Task: estimate the r²SCAN+rVV10 with HSE06 band edges result for Si on the Al site in triclinic K<sub>3</sub>AlP<sub>2</sub> (P-1, triclinic) (2i site at (0.34, 0.61, 0.99), under the growth conditions most favorable for the defect) (remark: further charges may be stable).
Answer: defect formation energy E^f for a mid-gap Fermi level -0.02 eV

Q: What does r²SCAN+rVV10 with HSE06 band edges give for K on the Ba site in orthorhombic BaIn<sub>2</sub>Se<sub>4</sub> (Fddd, orthorhombic) (8b lattice site, (x, y, z) = (0.12, 0.12, 0.62), growth limit where this defect forms most easily) (remark: further charges may be stable)?
A: The defect formation energy E^f for a mid-gap Fermi level is 0.04 eV.

Q: What does r²SCAN+rVV10 with HSE06 band edges give for Li on Cd's site in Cd4SeS3 (R3m) (site 3a at 0 0 0.75, in the growth that favours it most)?
A: The defect formation energy E^f for a mid-gap Fermi level is 0.34 eV.

Task: estimate the r²SCAN+rVV10 with HSE06 band edges result for S on Cl's site in CsAgCl2 (Cmcm) (site 4c at 0 0.72 0.25, in the growth that favours it most) (remark: further charges may be stable).
Answer: defect formation energy E^f for a mid-gap Fermi level 0.36 eV

Task: estimate the r²SCAN+rVV10 with HSE06 band edges result for N on Te's site in InSiTe (R-3m) (in the growth that favours it most).
Answer: defect formation energy E^f for a mid-gap Fermi level 3.02 eV

Q: What does r²SCAN+rVV10 with HSE06 band edges give for Al on Te's site in TeO2 (C2/c) (in the growth that favours it most) (remark: further charges may be stable)?
A: The defect formation energy E^f for a mid-gap Fermi level is 2.44 eV.

Q: What does r²SCAN with HSE06 band edges give for P on the S site in zinc-blende cadmium monosulfide (F-43m, cubic) (defect formation energy minimized over growth conditions)?
A: The defect formation energy E^f for a mid-gap Fermi level is 1.24 eV.

Task: estimate the r²SCAN with HSE06 band edges result for C on the O site in beta-platinic oxide (in equilibrium with the competing phases the host would decompose into) (remark: further charges may be stable).
Answer: defect formation energy E^f for a mid-gap Fermi level 4.27 eV

Q: What does r²SCAN with HSE06 band edges give for a vacant O site in tetragonal La<sub>2</sub>Ag<sub>2</sub>O<sub>2</sub>TeSe (P4mm, tetragonal) (defect formation energy minimized over growth conditions) (remark: further charges may be stable)?
A: The defect formation energy E^f for a mid-gap Fermi level is 2.38 eV.

Q: What does r²SCAN with HSE06 band edges give for P on the Si site in spodumene (LiAlSi<sub>2</sub>O<sub>6</sub>) (defect formation energy minimized over growth conditions)?
A: The defect formation energy E^f for a mid-gap Fermi level is 0.43 eV.

Q: What does r²SCAN with HSE06 band edges give for a vacant Se site in orthorhombic SrCuScSe<sub>2</sub>S (Cmcm, orthorhombic) (defect formation energy minimized over growth conditions) (remark: further charges may be stable)?
A: The defect formation energy E^f for a mid-gap Fermi level is 2.42 eV.

Q: What does r²SCAN+rVV10 with HSE06 band edges give for a vacant Bi site in cubic Sr<sub>3</sub>BiN (Pm-3m, cubic) (defect formation energy minimized over growth conditions) (remark: further charges may be stable)?
A: The defect formation energy E^f for a mid-gap Fermi level is 0.53 eV.

Q: What does r²SCAN with HSE06 band edges give for Al on the Be site in tetragonal Ag<sub>2</sub>BeSiS<sub>4</sub> (I-4, tetragonal) (defect formation energy minimized over growth conditions)?
A: The defect formation energy E^f for a mid-gap Fermi level is 0.81 eV.

Task: estimate the r²SCAN+rVV10 with HSE06 band edges result for antisite Cd on the Mg sublattice in tetragonal MgCdTe<sub>2</sub> (P-4m2, tetragonal) (defect formation energy minimized over growth conditions).
Answer: defect formation energy E^f for a mid-gap Fermi level 0.01 eV

Q: What does r²SCAN with HSE06 band edges give for Cu vacancy in Cu2SiS3 (Cmc21) (in the growth that favours it most)?
A: The defect formation energy E^f for a mid-gap Fermi level is 0.05 eV.

Task: estimate the r²SCAN with HSE06 band edges result for N on the O site in orthorhombic MgSeO<sub>4</sub> (magnesium selenate) (Cmcm, orthorhombic) (Wyckoff 8g, x = 0.25, y = 0.47, z = 0.25, equilibrium with the decomposition phases) (remark: further charges may be stable).
Answer: defect formation energy E^f for a mid-gap Fermi level 5.06 eV

Q: What does r²SCAN with HSE06 band edges give for antisite Mo on the Ca sublattice in double perovskite Sr<sub>2</sub>CaMoO<sub>6</sub> (defect formation energy minimized over growth conditions) (remark: further charges may be stable)?
A: The defect formation energy E^f for a mid-gap Fermi level is -5.54 eV.

Task: estimate the r²SCAN+rVV10 with HSE06 band edges result for O on Te's site in InSiTe3 (C2/m) (site 8j at 0.24 0.17 0.74, in the growth that favours it most).
Answer: defect formation energy E^f for a mid-gap Fermi level 2.23 eV

Q: What does r²SCAN+rVV10 with HSE06 band edges give for a vacant S site in monoclinic P<sub>2</sub>S<sub>7</sub> (P2<sub>1</sub>/c, monoclinic) (4e site, x = 0.45, y = 0.1, z = 0.62, in the growth limit that most favours the defect) (remark: further charges may be stable)?
A: The defect formation energy E^f for a mid-gap Fermi level is 0.60 eV.

Task: estimate the r²SCAN with HSE06 band edges result for P on In's site in In3GaP4 (P-43m) (in the growth that favours it most).
Answer: defect formation energy E^f for a mid-gap Fermi level 1.55 eV

Task: estimate the r²SCAN with HSE06 band edges result for N on O's site in rhombohedral LaGaO3 (R-3c) (in the growth that favours it most).
Answer: defect formation energy E^f for a mid-gap Fermi level 1.97 eV

Q: What does r²SCAN with HSE06 band edges give for Cd on the Ag site in orthorhombic SrAgAsO<sub>4</sub> (Cmcm, orthorhombic) (in equilibrium with the competing phases the host would decompose into)?
A: The defect formation energy E^f for a mid-gap Fermi level is 0.84 eV.

Q: What does r²SCAN with HSE06 band edges give for Y vacancy in Y3CuSiS7 (P63) (in the growth that favours it most) (remark: further charges may be stable)?
A: The defect formation energy E^f for a mid-gap Fermi level is 1.17 eV.

Task: estimate the r²SCAN+rVV10 with HSE06 band edges result for F on the S site in monoclinic BiScS<sub>3</sub> (P2<sub>1</sub>/m, monoclinic) (2e site, x = 0.52, y = 0.25, z = 0.36, in the growth limit that most favours the defect).
Answer: defect formation energy E^f for a mid-gap Fermi level 0.68 eV

Task: estimate the r²SCAN with HSE06 band edges result for Br on the Se site in monoclinic LaCuSe<sub>2</sub> (P2<sub>1</sub>/c, monoclinic) (4e site, x = 0.41, y = 0.11, z = 0.72, in the growth limit that most favours the defect) (remark: further charges may be stable).
Answer: defect formation energy E^f for a mid-gap Fermi level 0.89 eV

Task: estimate the r²SCAN+rVV10 with HSE06 band edges result for Sb on the Sn site in orthorhombic Ba<sub>3</sub>SnTeS<sub>4</sub> (Cmcm, orthorhombic) (defect formation energy minimized over growth conditions) (remark: further charges may be stable).
Answer: defect formation energy E^f for a mid-gap Fermi level 1.07 eV

Task: estimate the r²SCAN with HSE06 band edges result for C on the O site in trigonal Sr<sub>3</sub>P<sub>6</sub>O<sub>6</sub>N<sub>8</sub> (P-3, trigonal) (in equilibrium with the competing phases the host would decompose into).
Answer: defect formation energy E^f for a mid-gap Fermi level 4.41 eV

Task: estimate the r²SCAN+rVV10 with HSE06 band edges result for a native Sb interstitial in trigonal CaZn<sub>2</sub>Sb<sub>2</sub> (P-3m1, trigonal) (defect formation energy minimized over growth conditions) (remark: further charges may be stable).
Answer: defect formation energy E^f for a mid-gap Fermi level 2.55 eV

Task: estimate the r²SCAN with HSE06 band edges result for Cr on the Mg site in cubic MgZn<sub>3</sub>Se<sub>4</sub> (P-43m, cubic) (defect formation energy minimized over growth conditions).
Answer: defect formation energy E^f for a mid-gap Fermi level 0.79 eV

Task: estimate the r²SCAN+rVV10 with HSE06 band edges result for O on the Te site in monoclinic InGa<sub>2</sub>Te<sub>3</sub> (C2/m, monoclinic) (4i site at (0.47, 0, 0.68), under the growth conditions most favorable for the defect) (remark: further charges may be stable).
Answer: defect formation energy E^f for a mid-gap Fermi level 1.38 eV

Task: estimate the r²SCAN with HSE06 band edges result for Mg on the Cu site in tetragonal Cu<sub>4</sub>CdZnSn<sub>2</sub>S<sub>8</sub> (P-42m, tetragonal) (defect formation energy minimized over growth conditions).
Answer: defect formation energy E^f for a mid-gap Fermi level 0.42 eV

Task: estimate the r²SCAN+rVV10 with HSE06 band edges result for Mg on the Ga site in chalcopyrite-ordered Ga<sub>2</sub>SbAs (defect formation energy minimized over growth conditions).
Answer: defect formation energy E^f for a mid-gap Fermi level 0.44 eV